DFT results

formula & symmetry & system & experiment & theory & remark & result \\
\hline
V3Os & No. 225 & element: N & - & the filling of voids (a learned potential's choice of filling) & - & nitrogen uptake in atoms per formula unit 2 \\
ThRhSb & F-43m & - & - & optB86b-vdW & - & ΔHf -1.01 eV/atom \\
W2SiGe & Pmm2 & neutral W vacancy (next to 2 Ge and 4 Si), 32-atom cell & - & PBE & - & near-Fermi-level density of states (DOS, window half-width ≈ 0.4 eV) 0.465 states/eV per atom \\
Li3Ni2RuO6 & No. 5 & - & - & r2SCAN+U & - & ΔE vs. competing phases 10 meV/atom \\
TaFeGe & P4/nmm & - & - & r2SCAN & - & net magnetic moment μ 0.00 μ_B/atom \\
GaSb with 40% AlSb, doped with 10^19.1 cm⁻³ Ge, grown at 520 °C with anion share 0.5 and 10^−3 bar of hydrogen, annealed at 350 °C & - & - & - & VASP (PBEsol) & - & common logarithm of the number of holes per cubic centimeter 19.10; log10 dopant solubility [cm^-3] 20.17; chemical-potential supersaturation -0.303 eV \\
Rb2CaSnPo4 & I-42m & - & - & r2SCAN+rVV10 & - & ΔHf -0.90 eV/atom \\
CdS & No. 187 & - & - & LDA (VWN) & doubtful: it includes the strain energy of another functional's geometry & total energy per atom referenced to the zinc-blende (B3) structure 294.5 meV/atom \\
wurtzite SiC & - & (10-10)-plane biaxial strain: +3% & unstrained SiC (phase not stated): bulk modulus = 224 GPa & PBEsol & - & bulk modulus K 181 GPa \\
RbMgP & P4/nmm & - & - & LAK & - & ΔHf -0.77 eV/atom \\
Rb2K2Nb4V2O17 & No. 164 & - & - & r2SCAN+rVV10 & - & crystal density 4.21 g/cm3; ΔE vs. competing phases 46 meV/atom; cohesive energy 6.01 eV/atom \\
PbGa2O4 & No. 40 & - & - & r2SCAN+rVV10 & - & G-modulus 32 GPa; E-modulus 84 GPa \\